First-principles data

Compound & Symmetry & Theory & Remark & Result \\
\hline
CdInGaSe4 & I-4 & DFT (r2SCAN) & - & unit cell volume (14 atoms) 384.3 Å³ \\
trigonal ZrHfS$_4$ & P3m1 & r2SCAN+D3(BJ) & - & volume of the conventional unit cell 136.2 Å³; number of formula units Z 1 \\
AlTi$_2$N MAX phase & - & DFT-LDA & - & cell volume V (Z = 2) 100.2 Å³ \\
MgSb2 & Immm & PET-MAD-S 1.6 (machine-learned potential) & - & conventional cell volume (12 atoms) 314.3 Å³ \\
La2TiNbO3N3 & Pm & DFT (r2SCAN) & - & unit cell volume 258.2 Å³; number of formula units Z 2; volume per atom 12.91 Å³ \\
SnSiO4 & I-4 & GAM & - & unit-cell volume 220.8 Å³; number of formula units Z 2 \\
La8Pt2Se2Te3S & C2/m & DFT (PBEsol) & - & volume of the unit cell 931.8 Å³; number of formula units Z 2 \\
HoPtBi & F-43m & DFT (r2SCAN) & - & cell volume V 296.5 Å³; number of atoms in the cell 12; volume per atom 24.71 Å³ \\
cubic PbRhTiLi & F$\bar{4}$3m & rMS-RPBEl & - & cell volume 258.8 Å³; number of formula units Z 4; volume per atom 16.17 Å³ \\
trigonal WZnN$_2$ & P3m1 & hybrid DFT (HSE06) & - & cell volume V 125.6 Å³; number of atoms in the cell 12 \\
rhombohedral AlGaO$_3$ & R3 & DFT (PBE) & - & unit cell volume (hexagonal axes) 294.9 Å³; number of formula units Z 6 \\
hcp Cd & P63/mmc & DFT (PBEsol) & - & volume of the conventional unit cell (2 atoms) 42.22 Å³ \\
trigonal Ni$_8$NbTa$_3$ & P3m1 & PET-MAD-S 1.6 (machine-learned potential) & - & unit cell volume (12 atoms) 151.4 Å³ \\
monoclinic Al$_2$Si$_2$O$_7$ & C2/m & r2SCAN-L & - & unit-cell volume 215.0 Å³; number of formula units Z 2 \\
Ba2SiAl & R3m & hybrid DFT (HSE06) & doubtful: the cell's symmetry or starting geometry may have kept it from a lower structure & unit-cell volume (hexagonal axes) 452.0 Å³; number of formula units Z 3 \\
monoclinic HgCdSe$_2$ & Cm & SevenNet-0+D3(BJ) (machine-learned potential) & - & unit-cell volume 468.0 Å³; number of atoms in the cell 16; volume per atom 29.25 Å³ \\
rhombohedral Hg$_2$Cd$_5$S$_7$ & R3m & PET-OMat-S (machine-learned potential) & - & unit cell volume (hexagonal axes) 1108 Å³; number of formula units Z 3 \\
δ-molybdenum mononitride & P6$_3$mc & PET-OMat-S (machine-learned potential) & - & unit-cell volume (16 atoms) 161.8 Å³; volume per atom 10.11 Å³ \\
rhombohedral AuLuO$_2$ & R$\bar{3}$m & DFT (r2SCAN) & - & unit-cell volume (hexagonal axes, 12 atoms) 187.4 Å³ \\
orthorhombic calcium dibromide & - & r2SCANh & - & volume of the conventional unit cell (Z = 2) 198.0 Å³ \\
C8H20F4O4Te & P21 & r2SCAN+rVV10 & - & conventional cell volume 663.0 Å³; number of formula units Z 2 \\
orthorhombic PbSi$_3$Ge$_4$ & Amm2 & SevenNet-0 (machine-learned potential) & - & unit cell volume 393.5 Å³; number of formula units Z 2; volume per atom 24.59 Å³ \\
Be3Mg & P-6m2 & MACE-MPA-0 (machine-learned potential) & - & unit cell volume (Z = 1) 45.03 Å³ \\
tetragonal CdZnO$_2$ & P4/mmm & RPBE & - & unit cell volume 49.84 Å³; number of atoms in the cell 4 \\
delafossite AgInO2 & R-3m & r2SCAN0 & - & unit cell volume (hexagonal axes) 174.0 Å³; number of formula units Z 3; volume per atom 14.50 Å³ \\
TaMnNiRh & I-4m2 & PET-OMat-S (machine-learned potential) & - & unit-cell volume 111.5 Å³; number of formula units Z 2; volume per atom 13.93 Å³ \\
Cd$_{2}$HgSeTeS & C2 & hybrid DFT (HSE06) & - & unit-cell volume 715.2 Å³; number of formula units Z 4 \\
YCoHfN3 & C2/m & DFT (r2SCAN) & - & volume of the conventional unit cell (Z = 4) 272.6 Å³ \\
Al3O3(PO4) & R3m & DFT (r2SCAN) & - & conventional cell volume (hexagonal axes) 334.3 Å³; number of formula units Z 3; volume per atom 10.13 Å³ \\
L21 InAu$_2$Tb & - & SevenNet-l3i5 (machine-learned potential) & - & volume of the conventional unit cell (Z = 4) 346.1 Å³ \\
orthorhombic tantalum monohydride (TaH) & Cccm & DFT (r2SCAN) & - & conventional cell volume 81.44 Å³; number of formula units Z 4 \\
cubic Lu$_2$SbTe & Fd$\bar{3}$m & PET-MAD-S 1.6 (machine-learned potential) & - & conventional cell volume (64 atoms) 1745 Å³ \\